First-principles data

Task: estimate the DFT-r2SCAN result for Nb2O8Te in C2/m, No. 12.
Answer: energy offset between the first and second valence bands 0.02 eV

Task: estimate the DFT-r2SCAN result for Sr3UN4 in P2/c.
Answer: shear modulus of elasticity 58.1 GPa, Young's modulus E 147 GPa, Poisson ratio 0.27, D_calc 6.71 g/cm^3, hydrostatic bulk modulus 105 GPa and universal anisotropy factor AU 0.52

Q: What does DFT-r2SCAN give for the (01-12) surface of Fe8Ga in P-3m1?
A: The vacuum work function is 4.3 eV.

Task: estimate the DFT-r2SCAN result for Ta2RhPd6 in C2/m.
Answer: minimum Ta–Pd interatomic distance 2.66 angstrom, minimum Ta–Rh interatomic distance 2.67 angstrom and nearest-neighbour spacing d(Pd–Pd) 2.68 angstrom

Task: estimate the vdW-DF-cx result for Y2O2Te in I4/mmm (+1% biaxial strain in the (110) plane).
Answer: calculated bandgap energy 1.1 eV

Task: estimate the DFT-r2SCAN result for Bi2ZnO6 in P42/mnm.
Answer: DOS at the Fermi level 0.037 per eV per atom

Task: estimate the DFT-r2SCAN result for NbN in Fm-3m.
Answer: interband contribution to ε2 at 0.5 eV 59, interband contribution to ε2 at 0.75 eV 24, interband contribution to ε2 at 1 eV 12, interband contribution to ε2 at 1.25 eV 8.1, interband contribution to ε2 at 1.5 eV 6.2 and interband contribution to ε2 at 2 eV 5.5

Task: estimate the DFT-r2SCAN result for the calcium silicide Ca2Si3 in Cmcm, No. 63.
Answer: nearest-neighbour spacing d(Si–Si) 2.30 angstrom and minimum Ca–Si interatomic distance 3.05 angstrom

Q: What does DFT-HSE06 give for Ag2Cu2In2TiZr in P-4m2, No. 115?
A: The average volume per atom is 17 A^3/atom.

Q: What does r2SCAN+rVV10 give for K3SbS4 in I-43m (remark: elastically unstable)?
A: The D_calc is 2.72 g/cm^3.

Task: estimate the r2SCAN+rVV10 result for zincblende HgSe in F-43m, No. 216.
Answer: average frequency weighted by the Hg partial VDOS 56 cm⁻¹ and average frequency weighted by the Se partial VDOS 145 cm⁻¹

Q: What does DFT-r2SCAN give for the scandium tin oxide Sc6Sn2O in P-3m1, No. 164 (remark: metallic, and in good metals electrons carry most of the heat)?
A: The electronic thermal conductivity from the Wiedemann–Franz law at 300 K is 10 W/(m K), the bulk/shear modulus ratio is 1.73, the speed of sound (longitudinal) is 5.58 km s⁻¹, the vt is 3.19 km s⁻¹, the average sound velocity is 3.54 km s⁻¹, the ΘD is 389 K and the lower limit of lattice thermal conductivity is 0.91 W/(m K).

Q: What does DFT-HSE06 give for PbSn5Te6 in C2/m (remark: doubtful)?
A: The direction-averaged hole mass mh (harmonic mean) is 0.048 m0.

Q: What does DFT-r2SCAN give for the titanium zinc oxide Ti4Zn2O in Fd-3m, No. 227?
A: The unscreened intraband plasma energy is 1.38 eV, the lowest plasmon frequency is 15.63 eV, the αs (opaque sample) is 44 %, the visible light transmittance of a 10 nm film is 20 % and the average interband ε₂ between 800 and 2500 nm is 35.

Q: What does DFT-r2SCAN give for a (11-20)-oriented surface of yttrium scandium nitride Y2ScN3 in P-3m1, No. 164 (5.0 Å film)?
A: The surface formation energy is 2.8 J/m^2.

Q: What does r2SCAN+rVV10 give for monoclinic EuI2 (at 300 K)?
A: The ω at 50% κph accumulation (100 nm grains) is 26 cm⁻¹ and the ω at 90% κph accumulation (100 nm grains) is 82 cm⁻¹.